CuGa0.75Fe0.25S2 in #122, random solid solution by r²SCAN → enthalpy of formation -0.66 eV per atom
3C-SiC in #216, substitutional Ge on the C site (Ge_C) by r2SCAN with HSE06 band edges (remark: further charges may be stable) → (+/0) level relative to the valence band maximum 0.67 eV, donor ionization energy (+/0) 1.56 eV
PuRuB4 in Cmmm by r²SCAN → max. atomic-sphere spin moment ms 4.27 μ_B
tetragonal TlMnBr2Cl in #123 by r2SCAN+U+rVV10 shifted to the HSE06 gap → refractive index extrapolated to infinite wavelength 2.05, high-frequency dielectric constant 4.21, refractive index n (λ = 589 nm) 2.12, Δn (long-wavelength limit) 0.001, optical anisotropy Δn (589 nm) 0.001, Abbe no. 22